DFT results

r²SCAN+rVV10 predicts that the (100) facet of La4AsSe3 (I4/mmm) (La4AsSe3-terminated, with La4AsSe3 beneath) has a surface relaxation Δz of the outer Se atoms (relative to the slab center, outward positive) of 0.10 Å, a surface relaxation Δz of the outer La atoms (relative to the slab center, outward positive) of -0.15 Å and a surface relaxation Δz of the outer As atoms (relative to the slab center, outward positive) of 0.05 Å.
r2SCAN predicts that the (01-12) facet of rhombohedral tetraboron carbide (R-3m) (B-terminated, with 2 B beneath) has a surface relaxation Δz of the outer B atoms (relative to the slab center, outward positive) of -0.11 Å.
r2SCAN gives the (100) surface of NaSrBO3 (P21/c) (ending in O over O and NaSrB) a surface relaxation Δz of the outer O atoms (relative to the slab center, outward positive) of -0.28 Å.
r2SCAN predicts that the (001) facet of LiGeTaO5 (C2/c) (terminated by a half layer of LiGeO, with O beneath) has a surface relaxation Δz of the outer Li atoms (relative to the slab center, outward positive) of -0.33 Å, a surface relaxation Δz of the outer O atoms (relative to the slab center, outward positive) of -0.23 Å and a surface relaxation Δz of the outer Ge atoms (relative to the slab center, outward positive) of -0.86 Å.
r2SCAN gives the (010) surface of MnAsS (Pmn21) (ending in S over Mn) a surface relaxation Δz of the outer S atoms (relative to the slab center, outward positive) of -0.63 Å.
r2SCAN gives the (110) surface of KNbF6 (P42/mcm) (ending in F over 2 F) a surface relaxation Δz of the outer F atoms (relative to the slab center, outward positive) of -0.07 Å.
r2SCAN gives the (10-10) facet of SmPdSb (P63/mmc) (terminated by a half layer of Sm, with PdSb beneath) a surface relaxation Δz of the outer Sm atoms (relative to the slab center, outward positive) of -0.53 Å.
r2SCAN gives the (101) facet of Hf2NbSb (P4/mmm) (terminated by a half layer of Nb, with Hf beneath) a surface relaxation Δz of the outer Nb atoms (relative to the slab center, outward positive) of -0.34 Å.
r2SCAN predicts that the (100) facet of B31 nickel monosilicide (Si-terminated, with 2 Ni beneath) has a surface relaxation Δz of the outer Si atoms (relative to the slab center, outward positive) of -0.11 Å.
r2SCAN predicts that the (021) facet of zirconium digermanide (Cmcm) (Ge-terminated, with Ge and Zr beneath) has a surface relaxation Δz of the outer Ge atoms (relative to the slab center, outward positive) of -0.06 Å.
r2SCAN gives the (101) surface of ErTiGe (P4/nmm) (ending in half a plane of Ge over Ti) a surface relaxation Δz of the outer Ge atoms (relative to the slab center, outward positive) of -0.16 Å.
r2SCAN predicts that the (0001) facet of delafossite LuAgO2 (R-3m) (terminated by a half layer of Ag, with O beneath) has a surface relaxation Δz of the outer Ag atoms (relative to the slab center, outward positive) of -0.69 Å.
r2SCAN gives the (001) facet of Sr3Ta2O8 (C2/c) (terminated by a half layer of Sr, with O beneath) a surface relaxation Δz of the outer Sr atoms (relative to the slab center, outward positive) of -0.04 Å.
r2SCAN gives the (100) surface of Ho2Pd2In (P4/mbm) (ending in half a plane of In over Pd) a surface relaxation Δz of the outer In atoms (relative to the slab center, outward positive) of -0.26 Å.
r2SCAN predicts that the (001) facet of CePdGa6 (P4/mmm) (terminated by a half layer of Ce, with Ga beneath) has a surface relaxation Δz of the outer Ce atoms (relative to the slab center, outward positive) of -0.42 Å.
r2SCAN predicts that the (001) facet of columbite copper(II) niobate (O-terminated, with O and O beneath) has a surface relaxation Δz of the outer O atoms (relative to the slab center, outward positive) of -0.04 Å.